Calculations on YSc2InC (P4/mmm) with DFT-r2SCAN yield a per-atom electron population of the occupied Y(4d) states of 2.1, a per-atom electron population of the occupied Sc(3d) states of 1.7, a normalized first moment of the occupied Sc 3d projected density of states about EF of -1.75 eV, a per-atom electron population of the occupied In(5s) states of 1.2, a normalized first moment of the occupied In 5s projected density of states about EF of -5.56 eV and a per-atom electron population of the occupied In(5p) states of 2.8. With DFT-HSE06, we obtain for In on Cd's site in CdSe (P63mc) (site 2b at 1/3 2/3 0.25) an E(+1/0) - E_VBM of 1.54 eV and an E_CBM - E(+1/0) of 0.02 eV. With DFT-r2SCAN, we obtain for V₄TiC₅ (R-3m) ((0001) biaxial strain, ε = -2%) a density of states within about 0.2 eV of the Fermi energy of 0.407 states/eV per atom, a strain energy Es of 15.78 meV/atom and a mean in-plane stress (negative in compression) of -14.30 GPa. With DFT-r2SCAN, we obtain for Zr₅AuIn₄ (P4/mmm) (remark: metallic, and in good metals electrons carry most of the heat) a bulk/shear modulus ratio of 1.97, a P-wave velocity VP of 4.54 km/s, a vt of 2.50 km/s, a Debye-averaged speed of sound of 2.78 km/s, a Debye characteristic temperature of 298 K and a minimal lattice thermal conductivity (k_min) of 0.69 W m⁻¹ K⁻¹.